DFT results

Ti$_{2}$BrCl$_{3}$ [Pmn2$_{1}$, orthorhombic]
functional: hybrid DFT (HSE06)
sizes of the largest moments within atomic spheres (Ti): 1.54 μB

AgCrF$_{7}$ [Pnma, orthorhombic]
functional: hybrid DFT (HSE06)
sizes of the largest moments within atomic spheres (Cr): 0.83 μB
sizes of the largest moments within atomic spheres (Ag): 0.59 μB

Ti$_{2}$O$_{2}$(PO$_{4}$) [C2/m, monoclinic]
functional: hybrid DFT (HSE06)
sizes of the largest moments within atomic spheres (Ti): 0.63 μB

Ni$_{3}$O$_{4}$ [Fd-3m, cubic]
functional: hybrid DFT (HSE06)
sizes of the largest moments within atomic spheres (Ni): 1.94 μB
sizes of the largest moments within atomic spheres (O): 0.20 μB

LaCoAsN [P4/nmm, tetragonal]
functional: hybrid DFT (HSE06)
sizes of the largest moments within atomic spheres (Co): 0.81 μB

Sr$_{3}$Ca$_{5}$Co$_{4}$Fe$_{4}$O$_{24}$ [P1, triclinic]
functional: hybrid DFT (HSE06)
sizes of the largest moments within atomic spheres (Fe): 3.44 μB
sizes of the largest moments within atomic spheres (Co): 2.80 μB
sizes of the largest moments within atomic spheres (O): 0.22 μB

Sr$_{2}$CoRhO$_{5}$ [Cmc2$_{1}$, orthorhombic]
functional: hybrid DFT (HSE06)
sizes of the largest moments within atomic spheres (Co): 2.80 μB
sizes of the largest moments within atomic spheres (O): 0.32 μB